monoclinic TiS3 (space group No. 11); rev-vdW-DF2; cell volume: 147.1 Å³; number of atoms in the cell: 8
tetragonal PdMg (space group No. 123); r²SCAN; cell volume: 31.34 Å³; number of formula units Z: 1
orthorhombic Ni2Sc2Si (space group No. 71); r²SCAN; cell volume (10 atoms): 152.7 Å³
monoclinic TaNbAsBi (space group No. 8); r²SCAN; cell volume (Z = 4): 322.2 Å³